Computed values

tetragonal BaHfN2(001) on a tetragonal ScPO4(110) substrate was studied in r2SCAN+rVV10, where its work of separation equals 0.43 J m-2, its minimum interfacial distance equals 2.87 angstrom and its interfacial dipole equals -1.75 eV. the fcc Al(100)/hexagonal MgTe(10-10) interface, fit 3 was studied in r2SCAN+rVV10 with HSE06 band edges (remark: this method failed a lab check: a barrier's change between two metals on one substrate), where its φ_Bn equals 1.59 eV and its φ_Bp equals 1.52 eV. CaCo2GeC (Cmcm, orthorhombic) was studied in r2SCAN, where its Im ε_inter at ħω = 3 eV equals 13 and its Im ε_inter at ħω = 5 eV equals 5.9. Within r2SCAN, Hf2ZrNi4Bi4 (I-42m, tetragonal) is found to have a Bi 6s electron count per atom (filled states) of 1.6, a bismuth 6s band centre (filled states only, valence band top at zero) of -11.32 eV, a Bi 6p electron count per atom (filled states) of 3.7 and a bismuth 6p band centre (filled states only, valence band top at zero) of -3.07 eV. Within r2SCAN+rVV10, YAgTe2 (P2_1/c, monoclinic) is found to have an Ag 4d electron count per atom (filled states) of 9.9, a silver 4d band centre (filled states only, valence band top at zero) of -4.10 eV, an Y 4d electron count per atom (filled states) of 1.9, a Te 5s electron count per atom (filled states) of 1.7, a tellurium 5s band centre (filled states only, valence band top at zero) of -10.96 eV and a Te 5p electron count per atom (filled states) of 4.7. LaGeSe (P4/nmm) was studied in r2SCAN, where its average volume per atom equals 26.2 A^3/atom. The Si_{Al} defect in GaAlSb2 (P-4m2, tetragonal) was studied in r2SCAN+rVV10 with HSE06 band edges, where its transition level ε(0/1+) measured from the VBM equals 1.09 eV and its transition level ε(0/1+) measured down from the CBM equals 0.01 eV. Within r2SCAN+U+rVV10, Sn3VO5 (P2_1/c, monoclinic) is found to have a largest local moment of 1.49 μB, a volume magnetization μ_0M of 0.00 T and an energetic preference for ferromagnetism over the lowest-lying alternative ordering of -9 meV per magnetic atom. Within r2SCAN, Sr4In2Ga (R-3m, rhombohedral) is found to have an abs(C_Q) for Ga of 0.166 MHz and a highest zero-field quadrupole resonance frequency of the Ga nuclei of 0.083 MHz. Zr2MoPd (Fm-3m, cubic) (partner: sapphire(0001), face: (1 1 1)) was studied in PBEsol, where its PBEsol work of adhesion on sapphire(0001) equals 2.80 J m-2. Within r2SCAN, Mn2Si (Pnma, orthorhombic) is found to have a K_0 of 144 GPa. AgCuHgSnSe4 (I-4, tetragonal) was studied in r2SCAN+rVV10, where its average volume per atom equals 25.9 A^3/atom. Within PBEsol, Mn2Pd3Au3 (Pmmm, orthorhombic) is found to have a K_0 of 175 GPa. Rb2GaAs2 (P2_1/c, monoclinic) was studied in r2SCAN with spin–orbit coupling, where its valence-band spin splitting equals 0.00 meV, its spin-splitting parameter α of the valence band equals 0.00 eV Å, its CB spin splitting equals 0.00 meV and its conduction-band spin-splitting coefficient α equals 0.00 eV Å. Within r2SCAN+rVV10, amorphous Ga57In43 oxide (remark: a learned potential made the glass) is found to have a density of 6.06 g/cc. 36H-SiC (P3m1) (+4.5% uniaxial strain along [0001], other dimensions held) was studied in HSE06, where its computed bandgap equals 2.57 eV. Measurements on unstrained SiC (α, P63mc) find a band gap of 3.0 eV (300 K).